Compound	Space group	Case	Method	Remark	Result
Ca2BiO2(AsO4)	Cmc21	-	r2SCAN	-	longitudinal e$_{max}$ 0.07 C/m²; maximum d$_{33}$ over all directions 2.4 pC/N; largest shear piezoelectric modulus d 7.2 pC/N; magnitude of the hydrostatic piezoelectric coefficient d$_{h}$ 4.6 pC/N; largest longitudinal piezoelectric voltage constant 17.7 mV m/N; maximum thickness-mode electromechanical coupling coefficient k_t² 0.0 %
amorphous HfSiO4	-	interstitial Cu, mean over sites	HSE06	this method missed its lab check; a learned potential made the glass; often inside a band	vertical (Franck–Condon) +1 → +2 transition level above the VBM -0.08 eV; vertical (Franck–Condon) +1 → +2 transition level below the CBM 6.02 eV